{"compound": "TaCrSr2O6", "space_group": "P4/mbm", "method": "GGA-PBEsol", "remark": "not the ground state", "net moment [μB/formula unit]": 2.94}
{"compound": "BiAl2IrO8", "space_group": "Cmmm", "method": "GGA-PBEsol", "remark": "another spin order may be lower", "total magnetic moment [μB/formula unit]": 0.92}
{"compound": "Co4MoTi", "space_group": "Pmma", "method": "GGA-PBEsol", "remark": "another spin order may be lower", "total magnetic moment [μB per formula unit]": 1.43}
{"compound": "bismuth orthoborate (BiBO3)", "space_group": "R-3c", "method": "r²SCAN", "total magnetic moment [μB/formula unit]": 0.00}
{"compound": "tetragonal dimolybdenum boride", "method": "r²SCAN", "magnetic moment per formula unit [μB]": 0.00}
{"compound": "potassium orthovanadate (K3VO4)", "space_group": "I-42m", "method": "r²SCAN", "magnetic moment per formula unit [μB]": 0.00}
{"compound": "Heusler GaFeCo2", "method": "HSE", "magnetic moment [μB per formula unit]": 5.84}
{"compound": "SrCa2SnTe4", "space_group": "Pmm2", "method": "r²SCAN", "magnetic moment per formula unit [μB]": 0.00}
{"compound": "TiZrFe2Bi2Pb2O12", "space_group": "C2", "method": "mBJ", "remark": "not the ground state", "net moment per formula unit [μB]": 10.0}
{"compound": "CaSb3O6", "space_group": "R-3", "method": "r²SCAN", "total magnetic moment [μB per formula unit]": 0.00}
{"compound": "NbCd2LuO6", "space_group": "R-3", "method": "HSE", "total moment μ_tot [μB per formula unit]": 0.00}
{"compound": "NiIrPt", "space_group": "P3m1", "method": "r²SCAN", "remark": "another spin order may be lower", "net magnetic moment [μB per formula unit]": 1.74}